DFT results

r2SCAN+rVV10 gives Cmc21 Si2N2O(110) on I-42m Zr3GeO8(001) a work of separation of 2.67 J/m2, a shortest nearest-neighbor distance across the interface of 1.66 angstrom and an interface dipole barrier of 0.54 eV.

r2SCAN+rVV10 predicts that NiAl(110) deposited on orthorhombic perovskite-structured CaZrO3(001) (remark: this method failed a lab check: a work of adhesion's change between two substrates) has a work of separation of 1.40 J/m2, a work of adhesion (capped at twice the metal surface energy) of 1.40 J/m2 and a contact angle of 107 deg.

r2SCAN+rVV10 predicts that LaRh(010) on KMgF3(100) (remark: this method failed a lab check: work of separation) has a work of separation of 1.31 J/m2.

r2SCAN+rVV10 gives YCuS2(001) on Bi2Te3(0001) a work of separation of 0.26 J/m2, a shortest nearest-neighbor distance across the interface of 2.66 angstrom and an interface dipole barrier of 0.39 eV.

r2SCAN+rVV10 gives CaSO4(001) on CuGaS2(101), fit 2 a work of separation of 0.476 J/m2, a shortest nearest-neighbor distance across the interface of 2.04 angstrom and an interface dipole barrier of -0.981 eV.

r2SCAN+rVV10 gives BaF2(110) on AuBr(001) a work of separation of 0.234 J/m2, a shortest nearest-neighbor distance across the interface of 2.98 angstrom and an interface dipole barrier of -0.167 eV.

r2SCAN+rVV10 predicts that cubic TaN(100) on tetragonal YSi2(001) has a work of separation of 1.87 J/m2, a shortest nearest-neighbor distance across the interface of 2.23 angstrom and a contact potential difference Φ(TaN) − Φ(YSi2) of -1.43 eV.

r2SCAN+rVV10 predicts that Ta2O5(110) on RbCl(100) has a work of separation of 0.654 J/m2, a shortest nearest-neighbor distance across the interface of 2.54 angstrom and an interface dipole barrier of 1.90 eV.

r2SCAN+rVV10 predicts that Pt3Sn(111) deposited on β-NaFeO2-structured MgSiN2(100) (remark: this method failed its lab check) has a work of separation of 2.23 J/m2 and a work of adhesion (capped at twice the metal surface energy) of 2.23 J/m2.

r2SCAN+rVV10 predicts that NaCl(110) on CeO2(110) has a work of separation of 0.969 J/m2, a shortest nearest-neighbor distance across the interface of 2.36 angstrom and an interface dipole barrier of 1.86 eV.

r2SCAN+rVV10 predicts that Zr5Te6(11-20) on AuZn(100) has a work of separation of 1.95 J/m2, a shortest nearest-neighbor distance across the interface of 2.71 angstrom and a contact potential difference Φ(Zr5Te6) − Φ(AuZn) of -1.23 eV.

r2SCAN+rVV10 predicts that CaSe(100) on CaS(100), fit 2 has a work of separation of 0.344 J/m2, a shortest nearest-neighbor distance across the interface of 3.07 angstrom and an interface dipole barrier of 0.104 eV.